r2SCAN + spin-orbit coupling run on Cu2P7 in C2/m, n-type carriers (remark: The undoped crystal's own electrons and holes change the coefficient by 10 μV/K or more up to 10¹⁹ per cm³ at 900 K, and the second set's often at heavier doping and lower temperature too. Those values hang on the gap, and on giving electrons and holes the same relaxation time. r2SCAN usually makes a gap too narrow) finished: Seebeck coefficient α for a doping density of 1e+18/cm³ at 600 K = -629 uV/K, Seebeck coefficient α for a doping density of 1e+19/cm³ at 600 K = -434 uV/K, Seebeck coefficient α for a doping density of 1e+20/cm³ at 600 K = -242 uV/K, Seebeck coefficient α for a doping density of 1e+21/cm³ at 600 K = -76 uV/K
r2SCAN + spin-orbit coupling run on Cu2InBS4 in I-4, holes finished: Seebeck coefficient α for a doping density of 1e+18/cm³ at 600 K = 797 uV/K, Seebeck coefficient α for a doping density of 1e+19/cm³ at 600 K = 599 uV/K, Seebeck coefficient α for a doping density of 1e+20/cm³ at 600 K = 400 uV/K, Seebeck coefficient α for a doping density of 1e+21/cm³ at 600 K = 204 uV/K
r2SCAN + spin-orbit coupling run on alpha-Al4SiC4, holes in the valence band finished: Seebeck coefficient α for a doping density of 1e+18/cm³ at 600 K = 740 uV/K, Seebeck coefficient α for a doping density of 1e+19/cm³ at 600 K = 542 uV/K, Seebeck coefficient α for a doping density of 1e+20/cm³ at 600 K = 343 uV/K, Seebeck coefficient α for a doping density of 1e+21/cm³ at 600 K = 140 uV/K
HSE06 + spin-orbit coupling run on Th3P4-type Th3Sb4, holes in the valence band finished: Seebeck coefficient α for a doping density of 1e+18/cm³ at 600 K = 23 uV/K, Seebeck coefficient α for a doping density of 1e+19/cm³ at 600 K = 63 uV/K, Seebeck coefficient α for a doping density of 1e+20/cm³ at 600 K = 186 uV/K, Seebeck coefficient α for a doping density of 1e+21/cm³ at 600 K = 74 uV/K
HSE06 + spin-orbit coupling run on TiAg2O3 in C2/c, holes in the valence band finished: Seebeck coefficient α for a doping density of 1e+18/cm³ at 600 K = 757 uV/K, Seebeck coefficient α for a doping density of 1e+19/cm³ at 600 K = 559 uV/K, Seebeck coefficient α for a doping density of 1e+20/cm³ at 600 K = 361 uV/K, Seebeck coefficient α for a doping density of 1e+21/cm³ at 600 K = 173 uV/K
r2SCAN + spin-orbit coupling run on zincospiroffite (Zn2Te3O8), holes in the valence band (remark: The holes are so heavy that they may hop rather than move in bands, which the calculation assumes) finished: Seebeck coefficient α for a doping density of 1e+18/cm³ at 600 K = 810 uV/K, Seebeck coefficient α for a doping density of 1e+19/cm³ at 600 K = 612 uV/K, Seebeck coefficient α for a doping density of 1e+20/cm³ at 600 K = 413 uV/K, Seebeck coefficient α for a doping density of 1e+21/cm³ at 600 K = 213 uV/K
r2SCAN + spin-orbit coupling run on Zn4P6S18 in C2/m, holes in the valence band finished: Seebeck coefficient α for a doping density of 1e+18/cm³ at 600 K = 671 uV/K, Seebeck coefficient α for a doping density of 1e+19/cm³ at 600 K = 472 uV/K, Seebeck coefficient α for a doping density of 1e+20/cm³ at 600 K = 275 uV/K, Seebeck coefficient α for a doping density of 1e+21/cm³ at 600 K = 83 uV/K
HSE06 + spin-orbit coupling run on Bi2CaBa3O9 in P-3m1, n-type carriers finished: Seebeck coefficient α for a doping density of 1e+18/cm³ at 600 K = -406 uV/K, Seebeck coefficient α for a doping density of 1e+19/cm³ at 600 K = -216 uV/K, Seebeck coefficient α for a doping density of 1e+20/cm³ at 600 K = -73 uV/K